First-principles data

1. full-Heusler Ru2TiGe: r2SCAN+DMFT at 600 K with a fixed double counting spectral weight on magnetic ions normalised to the total at the poorer edge of the DMFT energy gap, assigned 0 if there is no gap or a broad band sets it 0.00 %